Ag₃FS (R3), mobile holes (h⁺) | HSE06 with spin–orbit coupling | Seebeck coefficient at 300 K (doping 1e+18 per cm³): 637 μV/K | Seebeck coefficient at 300 K (doping 1e+19 per cm³): 439 μV/K | Seebeck coefficient at 300 K (doping 1e+20 per cm³): 245 μV/K | Seebeck coefficient at 300 K (doping 1e+21 per cm³): 95 μV/K
CaIrZn₃ (P4/nmm) | r2SCAN | elastic constant (C11): 76.5 GPa | elastic constant (C12): 58.9 GPa | elastic constant (C13): 68.5 GPa | elastic constant (C33): 169 GPa | elastic constant (C44): 14.9 GPa | elastic constant (C66): 55.7 GPa
Pd₅Zn (Cmmm) | r2SCAN | elastic constant (C44): 75.4 GPa | elastic constant (C55): 77.6 GPa | elastic constant (C66): 79.3 GPa
LaNaO₆Ti₂ (R3) | HSE06+BSE (remark: doubtful) | binding energy of the lowest direct exciton: 0.521 eV | refractive index at 589 nm with excitons: 2.482